Computed values

Formula	Symmetry	Case	Method	Result
strontium niobium fluoride (SrNbF6)	R-3m, #166	-	r2SCAN	vib. entropy (50 K) 42.4 J/(mol K); vib. entropy (100 K) 101.6 J/(mol K); vib. entropy (200 K) 194.4 J/(mol K); vib. entropy (298 K) 260.8 J/(mol K); vib. entropy (600 K) 390.4 J/(mol K); vib. entropy (1000 K) 490.4 J/(mol K)
magnesium titanium oxide (MgTi2O4)	Cmcm, #63	+3% biaxial strain in the (001) plane	PBEsol+DMFT	γ_el 9.975 mJ/(mol K²)
Rh6AuGa5	Cmmm	-	r2SCAN	hull distance 20 meV per atom; crystal binding energy relative to isolated atoms 4.78 eV/atom; N(E_F) 0.22 per eV per atom; unrenormalized Sommerfeld coefficient γ_0 6.2 mJ/(mol K²); density ρ 11.55 g/cc; spin-orbit-corrected formation energy per atom -0.595 eV/atom
intermetallic Sc4CoRhCu2	R-3m, #166	-	r2SCAN	hull distance 22 meV per atom; crystal binding energy relative to isolated atoms 4.72 eV/atom; N(E_F) 0.60 per eV per atom; unrenormalized Sommerfeld coefficient γ_0 11.36 mJ/(mol K²); density ρ 5.88 g/cc